Calculations on Ba7Cr(BO3)6 [P-1] (at 300 K) with r²SCAN+U yield a frequency below which heat is carried in 100 nm grains (50%) of 43 cm-1 and a frequency below which heat is carried in 100 nm grains (90%) of 151 cm-1.